DFT results

| compound | space group | functional | remark | V2Au–Nb2Au mixing energy (C2/m endmembers as reference) [meV/atom] |
|---|---|---|---|---|
| Nb-V-Au compound NbV3Au2 | P-1 | r²SCAN | doubtful: the cell and its end members may not have kept one structure | 14.78 |